DFT results

Formula, Space group, Case, Theory, Remark, Result
FeIn2O4, I41/amd, -, r²SCAN+U, -, electron effective mass mn* (density of states) 0.26 m_e; effective DOS Nc (T = 300 K) 3.3e+18 per cm³; energy offset of the next same-spin conduction band 2.57 eV; effective mass (holes) 4.7 m_e; density-of-states mass md* for holes 4.1 m_e; 300 K effective density of valence-band states NV 2.1e+20 per cm³
PtCoO2(0001) grown on hexagonal BN(0001), -, -, r²SCAN+rVV10, this method failed a lab check: work of separation, work of separation W_sep 1.26 J m-2
Ba4As2Se, Fd-3m, -, r²SCAN+rVV10, without LO-TO splitting, maximum zone-center phonon frequency (no LO-TO splitting) 158 cm-1
CrTa2YC4, Cmcm, -, DFT-r2SCAN, -, bulk modulus 235 GPa
F-43m GaAs(111)B on R3m InSe(0001), -, -, r²SCAN+rVV10, -, work of separation W_sep 0.342 J m-2; minimum atom–atom distance between film and substrate 2.53 angstrom; interface dipole potential 0.555 eV
Pd2TlSe3, P-3m1, -, DFT-r2SCAN, -, E_above_hull 0.0 meV/atom; energy of cohesion 3.43 eV per atom; mass per unit volume 7.66 g/cm³; energy of formation including the spin-orbit interaction -0.435 eV per atom
Hf2SbTe2, R-3m, -, r²SCAN+rVV10, -, "L* (CIELAB colour) 66; CIE a* -3; b* coordinate in CIELAB colour space -5; CIE 1976 a,b chroma 6"
TaZn2N3, Cmc21, "titanium substituting for tantalum (Ti_Ta), equilibrated with the crystal's decomposition phases", r²SCAN with HSE06 band edges, -, charge-state +2 formation energy (EF at the VB maximum) 1.70 eV; charge-state +1 formation energy (EF at the VB maximum) 2.55 eV; charge-state -1 formation energy (EF at the VB maximum) 2.73 eV
Al2Cu3Au, C2/c, "neutral aluminum vacancy (V_Al), 48-atom simulation cell, with respect to the elemental phases", DFT-HSE06, doubtful: it includes the strain energy of another functional's geometry, defect formation enthalpy ΔHf 1.34 eV
Pd2AuGa, Fmmm, -, DFT-r2SCAN, -, σ_abs/V for a small spherical nanoparticle in water at λ = 400–700 nm 16 μm²/μm³; σ_abs/V for a small spherical nanoparticle in water at λ = 700–1350 nm 3.5 μm²/μm³
C5H13ClN2O2, P21, -, r²SCAN+rVV10 shifted to the HSE06 gap, -, refractive index extrapolated to infinite wavelength 1.61; high-frequency dielectric constant ε∞ 2.59; refractive index at a wavelength of 589 nm 1.62; optical birefringence (λ → ∞) 0.072; 589 nm birefringence 0.078; V-number 60
CuCo3Sc4, P4/mmm, -, DFT-r2SCAN, -, Curie point Tc 556 K; mean-field critical temperature 698 K; Weiss temperature 698 K
BeRu2Ta, Fm-3m, -, DFT-r2SCAN, -, "unscreened Drude plasma frequency ħω_p 5.17 eV; lowest plasmon frequency 15.92 eV; percentage of solar radiation absorbed by an opaque slab 46 %; VLT (10 nm film) 20 %; mean ε2 over 800–2500 nm (interband only, no Drude term) 16"
MoZrGaO6, P42nm, -, r²SCAN+U, -, calculated electronic band gap 1.99 eV
La2Rh4BiAs3, P-4m2, -, DFT-r2SCAN, -, V/N 19.7 A^3/atom
NbGe2 (niobium digermanide), I4/mmm, -, HISS+SOC, without LO-TO splitting, maximum zone-center phonon frequency (no LO-TO splitting) 225 cm-1